| Crystal | Symmetry | Case | Functional | Remark | Result |
|---|---|---|---|---|---|
| Ba-La-Pd-Ga compound BaLaPd2Ga2 | P-3m1 | - | r2SCAN | - | density of states at the Fermi level 0.64 per eV per atom |
| Cu-Ti-Sn compound Cu2TiSn | P63/mmc | - | r2SCAN | - | mean atoms-in-molecules (AIM) charge on Cu -0.59 e; mean atoms-in-molecules (AIM) charge on Ti 1.38 e; mean atoms-in-molecules (AIM) charge on Sn -0.19 e |
| NbDySrBaO6 | P-1 | - | r2SCAN | - | electron density-of-states effective mass 2.0 m0; effective DOS N_c (T = 300 K) 7.1e+19 cm⁻³; ΔE to next CB 0.01 eV |
| CaAc2VO6 (calcium actinium vanadium oxide) | P21/c | - | r²SCAN+U | - | formation energy per atom -3.36 eV/atom |
| Co5Pt4Ge (cobalt platinum germanide) | P4/m | (211) surface | r2SCAN | - | E_surf 1.57 J m⁻² |
| AlAsS3 | C2/m | - | r²SCAN+rVV10 | - | ω_max 499 1/cm; highest LO phonon frequency at Γ 499 1/cm; ⟨ω_ph⟩ 243 1/cm; Debye characteristic temperature from the first moment of the phonon spectrum 467 K; widest phononic band gap 19 1/cm; zero-point vibrational energy (ZPVE) 45.2 meV per atom |
| a-Bi0.46Ga0.4Te0.14O1.57 | - | - | r²SCAN+rVV10 | a learned potential made the glass | isochoric specific heat capacity from harmonic phonons at 500 K 0.349 J/(g K); isochoric specific heat capacity from harmonic phonons at 600 K 0.359 J/(g K) |
| Ti3AlN (titanium aluminum nitride) | Pm-3m | wavelength: 633, thickness: 10 | PBEsol | - | minimum plasma energy over polarizations 2.04 eV; ratio of the second-largest to the largest principal plasma energy 1; optical reflectance for 633 nm light 55 %; plasmonic quality factor −ε_1/ε_2 at 633 nm 0.00; L* colour parameter 79; a* -2 |